Calculated properties

1. InAsF6 (R-3, No. 148): r2SCAN calculated bandgap 4.02 eV
2. L21 AlCu2Hf: PBEsol electronic density of states near the Fermi level (within about 0.2 eV) 0.302 states/eV per atom, ⟨v_F⟩ 7.600 10⁵ m/s, Hill shear modulus 55.10 GPa, Hill-averaged Young's modulus 146.9 GPa, elastic stiffness constant C11 192.6 GPa, elastic stiffness constant C12 123.9 GPa
3. YCaGeH (P-6m2, No. 187): PET-OMAD-S (machine-learned potential) softest optical mode frequency at q = 0 (negative if unstable) 103.8 cm⁻¹
4. Cu2AgRu (P4/mmm, No. 123): PBEsol mass density 10.53 g/cc, mean NN distance 2.602 angstrom, unit-cell parameter a 4.497 angstrom, lattice parameter c 2.620 angstrom, ⟨d_NN⟩ (Ru site, 12-fold coordination) 2.701 angstrom
5. NbMo2 (P-3m1): PBEsol softest optical mode frequency at q = 0 (negative if unstable) 204.0 cm⁻¹, phonon contribution to the basal-plane electrical resistivity at 300 K 4.275 μΩ·cm, ρ_ph(300 K) along c 4.171 μΩ·cm, EPC constant λ 0.275, electronic mean free path at T = 300 K 17.32 nm
6. CaBeF4 (I41/amd): r2SCAN+rVV10 mass density 2.92 g/cc, E_coh 5.55 eV per atom
7. Cs4AuCl5 (Amm2): r2SCAN+rVV10 formation energy per atom -1.92 eV per atom
8. SnNaSb (P63mc, No. 186): HSE06 calculated min. direct gap 0.67 eV